Calculated properties

[HSE06] Zn3TeO6 in R-3: unit-cell volume (hexagonal axes) = 676.8 Å³, number of atoms in the cell = 60
[SevenNet-l3i5 (machine-learned potential)] calcite CaCO3 in R-3c: cell volume V (hexagonal axes) = 381.3 Å³, number of formula units Z = 6, volume per atom = 12.71 Å³
[r2SCAN] CsNaZn2P2 in P-3m1: unit cell volume (6 atoms) = 143.5 Å³
[PBEsol] Ti3MoCo2 in P4/mmm: unit cell volume = 81.30 Å³, number of atoms in the cell = 6
[PBE] Ca3SiS in Pm-3m: volume of the unit cell = 143.7 Å³, number of atoms in the cell = 5
[PET-MAD-S 1.6 (machine-learned potential)] IrMoO5 in Pmma: unit-cell volume = 161.2 Å³, number of atoms in the cell = 14
[PBEsol] YRu2Si2 in I4/mmm: volume of the unit cell (Z = 2) = 162.6 Å³, volume per atom = 16.26 Å³
[PBE] ordered Ge0.5Si0.5O2 in C222_1: unit cell volume (24 atoms) = 367.3 Å³, volume per atom = 15.30 Å³